When La2C2As4ClF (Pm) is calculated with HSE06, the average volume per atom is 25.4 Å³/atom.
When non-crystalline 62.1SiO2·19.3La2O3·18.6Al2O3 is calculated with r2SCAN+rVV10 (remark: a learned potential made the glass), the mass density is 3.871 g cm⁻³, the modulus of elasticity is 84.841 GPa, the average cation CN is 5.018, the average nearest-neighbor bond length is 2.041 angstrom and the ΔE_form is -3.288 eV atom⁻¹.
We ran r2SCAN on In4Mg3Ni2 (C2/m) and found that its PDOS(E_F) of nickel 3d orbitals per eV per atom of Ni is 0.56, its PDOS(E_F) of indium 5s orbitals per eV per atom of In is 0.083 and its PDOS(E_F) of indium 5p orbitals per eV per atom of In is 0.39.
We ran r2SCAN+U on F6KNiPb (P312) and found that its average volume per atom is 17.4 Å³/atom.
We ran r2SCAN on a (0 0 1)-oriented Ag2Au5Pd5 surface (P-4m2) and found that its γ_surf is 1.34 J/m^2.
When C3H7O8Yb (P-1) is calculated with r2SCAN+rVV10 shifted to the HSE06 gap, the RI (λ = 589 nm, close to the ac-plane normal) is 1.48, the n at 589 nm along the indicatrix axis 5° from the crystallographic c axis is 1.48 and the real part of the refractive index at 589 nm with the electric field 5° off the a axis is 1.66.
We ran r2SCAN on LiLa3SiS7 (P63) and found that its energy separation ΔE to the next valence band is 0.07 eV.
When O4SbYb (I4_1/amd) is calculated with r2SCAN (remark: 4f levels left out), the computed bandgap is 2.92 eV.
We ran PBEsol on Pb7S2Se3Te2 (R3m) and found that its formation energy is -0.27 eV atom⁻¹.
We ran r2SCAN on Ni6Zn5In (Immm) and found that its average volume per atom is 12.2 Å³/atom.
When AuInLiSc (F-43m) is calculated with PET-OMat-S (machine-learned potential), the formation energy is -0.62 eV atom⁻¹.
We ran PBE0 on the Ti_Hf-C_O associate in baddeleyite-type HfO2 (remark: some electrons of C_O–Ti_Hf(-3) may be the host's own) and found that its (2−/3−) defect level above the top of the valence band is 5.40 eV.
We ran PBEsol on CCdN2 (R-3m) (-1.5% strain applied along the [11-20] axis) and found that its lowest Γ-point phonon frequency excluding acoustic modes (imaginary reported as negative) is 185.8 cm^-1, its ⟨ε_∞⟩ is 4.627 and its long-wavelength refractive index n_∞ averaged over polarisation directions is 2.151.
We ran HSE06 on the point defect Ba_Au in AuCuGa2O4 (P-6m2) (remark: further charges may be stable) and found that its (+/0) defect level above the top of the valence band is 1.44 eV and its (+/0) defect level below the bottom of the conduction band is 0.05 eV.
When Si2Zr (Pnma) is calculated with r2SCAN, the energy below which phonons contribute half of the electrical resistivity at 77 K is 19 meV.
We ran r2SCAN on AsRhS (P2_13) and found that its highest polar longitudinal optical phonon frequency is 384 cm^-1.
When BaCuN4Pu2 (Cmcm) is calculated with r2SCAN, the g(E_F) is 0.18 per eV per atom.
When the point defect Se_As in Al2As2Ga2O9 (Pbam) (in the growth limit that most favours this defect) is calculated with r2SCAN with HSE06 band edges, the midgap formation energy is 1.85 eV.
When a vanadium-on-Ge substitution in Bi12GeO20 (I23) is calculated with r2SCAN with HSE06 band edges (remark: further charges may be stable), the number of unpaired electrons in the +1 charge state is 0.00 and the number of unpaired electrons in the 0 charge state is 1.
We ran r2SCAN with HSE06 band edges on the Ti3Rh5/AlN(000-1) interface (remark: this method failed its lab check) and found that its n-SBH is 2.89 eV and its p-SBH is 2.71 eV.
When CuNiO12V4 (C2) is calculated with r2SCAN+U and HSE06, the stiffness matrix element C11 is 137 GPa, the stiffness matrix element C12 is 59.5 GPa, the stiffness matrix element C13 is 52.2 GPa, the stiffness matrix element C22 is 103 GPa, the stiffness matrix element C23 is 46.8 GPa and the stiffness matrix element C33 is 117 GPa.
We ran r2SCAN+rVV10 on a tetragonal W5Si3(110)/TiO2(100) [P4_2/mnm] junction and found that its minimum atom–atom distance between film and substrate is 1.95 angstrom and its dipole-induced potential shift at the interface is -0.80 eV.
When olivine-type GeNaO4Tm (300 K) is calculated with r2SCAN, the lattice thermal conductivity κ_L is 5.1 W m⁻¹ K⁻¹, the isotopically pure κ_ph is 5.2 W m⁻¹ K⁻¹, the phonon thermal conductivity for a grain size of 100 nm is 3.3 W m⁻¹ K⁻¹, the thermal diffusivity due to phonons is 2.1 mm²/s, the heat capacity at constant volume (C_v) is 2.40 MJ/(m³ K) and the specific-heat-weighted anharmonic phonon linewidth in percent of frequency is 2.0.
When a (0 1 0)-oriented Ba2O2RuSe2 surface (C2/m) (4.0-Å-thick slab) is calculated with HSE06 (remark: doubtful: it includes the strain energy of another functional's geometry), the γ_surf is 0.54 J/m^2.